First-principles data

tetragonal NbZrGe2Sb2 in P4mm, no. 99 by PBEsol -> volume of the conventional unit cell (Z = 1) 117.5 Å³
rhombohedral UFrBr6 in R-3m, no. 166 by r²SCAN+U -> unit cell volume (hexagonal axes, Z = 3) 1032 Å³, volume per atom 43.02 Å³
Nb3Mo in Fm-3m by HSE06 -> volume of the conventional unit cell 272.8 Å³, number of atoms in the cell 16
rhombohedral MnS2 in R-3m, no. 166 by r²SCAN+rVV10 -> cell volume (hexagonal axes) 180.8 Å³, number of atoms in the cell 9
trigonal ordered Ga0.25Al0.75N in P3m1, no. 156 by PBE -> cell volume (8 atoms) 87.56 Å³
Y2N in I41/amd by OFR2 -> volume of the unit cell (12 atoms) 243.9 Å³, volume per atom 20.33 Å³
Hf2GaC in P63/mmc by HSE06 -> volume of the unit cell 130.6 Å³, number of atoms in the cell 8
cubic ScAuK2Cl6 in Fm-3m, no. 225 by PBEsol -> unit cell volume (Z = 4) 1067 Å³, volume per atom 26.66 Å³
B2 TiRu in Pm-3m by PBEsol -> unit cell volume 28.23 Å³, number of formula units Z 1
trigonal Mg4As2O9 in P-3c1, no. 165 by PET-OMAD-S (machine-learned potential) -> volume of the conventional unit cell (30 atoms) 299.5 Å³
tetragonal Cd8Mg in I4/mmm, no. 139 by PET-OMAD-S (machine-learned potential) -> unit cell volume (18 atoms) 372.2 Å³, volume per atom 20.68 Å³
tetragonal Ru2MnNb in P4/mmm, no. 123 by MACE-MPA-0 (machine-learned potential) -> unit cell volume 59.50 Å³, number of atoms in the cell 4